| Crystal | Symmetry | Case | Functional | Remark | Result |
|---|---|---|---|---|---|
| NiAu<sub>2</sub>In | No. 139 | (100) slab, 4.0 Å film | LDA | doubtful: it includes the strain energy of another functional's geometry | surface energy 1.42 J/m2 |
| Y2IrSb | Amm2 | - | r2SCAN | - | volume 24.3 Å³/atom |
| K5CuPoO2 | P4/mmm | - | r²SCAN shifted to the HSE06 gap+SOC | - | calculated onset above band gap 0.45 eV; onset of direct absorption at 10 per μm 3.44 eV; direct absorption at 589 nm 0.00 per μm; efficiency of an ideal solar cell 0.5 μm thick by direct absorption 8.3 % |
| SrIrGe2Si | I4mm | - | r2SCAN | - | interband ε2 (3 eV) 13; interband ε2 (5 eV) 9.2 |